Computed values

BaAu2S2 [I41/amd] by r²SCAN+rVV10 -> net moment 0.00 μB/formula unit
LiScS2 [P3m1] by r2SCAN -> net moment 0.00 μB/formula unit
IrCo2AlGa2 [I4mm] by HSE06 (remark: another spin order may be lower) -> net moment 2.13 μB/formula unit
Gd5Al2Sb6 [Pbam] by PBE+U (remark: another spin order may be lower) -> net moment 37.45 μB/formula unit
ScHf2C3 [I4/mmm] by r2SCAN -> net moment 0.00 μB/formula unit
KPdBr3 [Pnma] by r2SCAN -> net moment 0.00 μB/formula unit
NaLaTi2O6 [Pmn21] by r2SCAN -> net moment 0.00 μB/formula unit
Sc6GeSe5 [Pmmm] by r2SCAN -> net moment 0.00 μB/formula unit
Ta3MnFe8 [R3m] by r2SCAN -> net moment 19.74 μB/formula unit
Co3Pt3Ni2 [Fmmm] by PBEsol+SOC (remark: another spin order may be lower) -> net moment 8.03 μB/formula unit
Pb2SeI2 [R-3m] by HSE06+D3 -> net moment 0.00 μB/formula unit
Hf7WN8 [Fm-3m] by r²SCAN+rVV10 -> net moment 0.00 μB/formula unit
AgCdAlTe3 [Cc] by r²SCAN+rVV10 -> net moment 0.00 μB/formula unit
2-MnP4 [P-1] by PBE -> net moment 0.00 μB/formula unit
MgScAlO4 [R3m] by HSE06 -> net moment 0.00 μB/formula unit
Sr4PtO6 [R-3c] by r2SCAN -> net moment 0.00 μB/formula unit
WAs2S2 [Pc] by r²SCAN+rVV10 -> net moment 0.00 μB/formula unit
ScNiSi2 [Cmcm] by r²SCAN+rVV10 -> net moment 0.00 μB/formula unit
epsilon-Cu15Si4 by r2SCAN -> net moment 0.00 μB/formula unit
Gd3Cu3Sb4 [I-43d] by r²SCAN+rVV10 -> net moment 7.0 μB/formula unit
Sc5Mn [C2/m] by r2SCAN -> net moment 0.00 μB/formula unit
Sr8Sc4Ga4O19 [Cm] by r2SCAN -> net moment 0.00 μB/formula unit
MgLa2CoO6 [R-3] by MS2 (remark: other calculations of this phase find no net moment) -> net moment 1.00 μB/formula unit
SnGeO3 [P-31m] by r2SCAN -> net moment 0.00 μB/formula unit
LiAlSi3 [Pnma] by r2SCAN -> net moment 0.00 μB/formula unit
Fe5CoGe6 [P2/m] by r2SCAN -> net moment 0.00 μB/formula unit
Ca3Fe2Si3O12 [Ia-3d] by r²SCAN+U -> net moment 0.00 μB/formula unit
Gd8Fe7O24 [P-1] by r2SCAN -> net moment 30.00 μB/formula unit
LaLu7Bi8O32 [I4] by B3LYP -> net moment 0.00 μB/formula unit
Sb2AsS2 [C2/m] by PBE -> net moment 0.00 μB/formula unit
CoTa2O7 [C2/c] by r²SCAN+U+rVV10 -> net moment 0.00 μB/formula unit
V2Te3 [R-3] by PBEsol (remark: another spin order may be lower) -> net moment 4.02 μB/formula unit